Compound; Space group; System; Theory; Remark; Result
Ba2YVO6; Fm-3m, no. 225; -; r2SCAN meta-GGA; -; "highest phonon frequency ω_max 775 cm-1; average phonon frequency 285 cm-1; ΘD from the first moment of the phonon DOS 548 K; maximum phonon gap 154 cm-1; phonon zero-point energy EZP 53.1 meV atom⁻¹; mass-specific isochoric heat capacity at 298 K 0.406 J/(g K)"
Sr3Ge4Se; I4/mcm, no. 140; -; r2SCAN meta-GGA; -; "D_calc 4.80 g cm⁻³; energy relative to the most stable decomposition products -4 meV atom⁻¹; cohesive energy 3.95 eV atom⁻¹"
TiFe6Ge6; P6/mmm, no. 191; (11-20) slab; r2SCAN meta-GGA; -; surface energy per unit area 1.58 J/m2
OsSe2Cl12; Fdd2; -; r²SCAN+rVV10; -; "closest Se–Cl contact distance 2.18 angstrom; closest Os–Cl contact distance 2.32 angstrom"
TlCr5Se8; C2/m, no. 12; -; SCAN; -; formation energy from the elements -0.79 eV atom⁻¹
Lu2BiO2; I4/mmm; (101) surface, 3.6 Å film; DFT (PBEsol); doubtful; E_vac − EF 3.67 eV
AgInS2(110) grown on PrScO3(100); -; -; r²SCAN+rVV10 with HSE06 band edges; 4f levels left out; "valence band lineup (film measured from the substrate) 1.62 eV; conduction band lineup (film measured from the substrate) -3.00 eV"
ZnInMoO4; Imma, no. 74; -; r²SCAN+U; -; valence-band separation Ev1 − Ev2 within the VBM spin channel 0.00 eV
Pnma Ca2Ge(100) on Pnnm RuSb2(110); -; -; r²SCAN+rVV10 with HSE06 band edges; -; "valence band lineup (film measured from the substrate) 0.378 eV; conduction band lineup (film measured from the substrate) 0.551 eV"
LuO2; P-1; on the lattice of YO2; r2SCAN meta-GGA; -; "mean NN distance 2.026 angstrom; average distance from the Lu site to the atoms in its nearest-neighbour shell 2.320 angstrom"
orthorhombic terbium cobaltite; -; evaluated at temperature T = 300 K; r²SCAN+U; -; "lattice thermal conductivity κL in the a direction 9.5 W/m-K; lattice contribution to the b-axis thermal conductivity 10 W/m-K; κ_lat (c axis) 10 W/m-K"
yttrium oxysulfide; P6_3/mmc, no. 194; -; DFT (PBEsol); without LO-TO splitting; maximum zone-center phonon frequency (no LO-TO splitting) 553 cm-1